Simulation summary

## Zr2TcIn [P4/mmm, #123]
r²SCAN results
electrical resistivity of a square nanowire 8 nm wide at 300 K (r2SCAN, with any SOC correction): 64.2 micro-ohm cm
τ_Drude (300 K, r2SCAN, SOC-corrected where applicable): 23.1 fs
phonon contribution to the resistivity at 77 K from Ziman's formula with the r2SCAN functional and any spin-orbit coupling (SOC) correction: 5.02 micro-ohm cm
plasma frequency ωp (r²SCAN, with any spin-orbit correction): 2.58 eV
phonon-limited TCR at 300 K (r2SCAN, including any SOC correction): 0.361 % per K
electrical resistivity anisotropy ratio (max/min): 1.11

## Sc5As4S [Immm, #71]
r²SCAN results
electrical resistivity of a square nanowire 8 nm wide at 300 K (r2SCAN, with any SOC correction): 36.2 micro-ohm cm
τ_Drude(300 K): 22.1 fs
phonon contribution to the resistivity at 77 K from Ziman's formula with the r2SCAN functional and any spin-orbit coupling (SOC) correction: 1.73 micro-ohm cm
unscreened plasma frequency ωp from the r²SCAN functional: 3.51 eV
phonon-limited TCR at 300 K (r2SCAN, including any SOC correction): 0.391 % per K
ρ_max/ρ_min over directions (r2SCAN, SOC-corrected where applicable): 1.05

## TiVTc2 [Fm-3m, #225]
r²SCAN results
electrical resistivity of a square nanowire 8 nm wide at 300 K (r2SCAN, with any SOC correction): 18.2 micro-ohm cm
τ_Drude (300 K, r2SCAN, SOC-corrected where applicable): 11.6 fs
phonon contribution to the resistivity at 77 K from Ziman's formula with the r2SCAN functional and any spin-orbit coupling (SOC) correction: 0.87 micro-ohm cm
plasma frequency ωp (r²SCAN, with any spin-orbit correction): 6.83 eV
phonon-limited TCR at 300 K (r2SCAN, including any SOC correction): 0.390 % per K
electrical resistivity anisotropy ratio (max/min): 1.00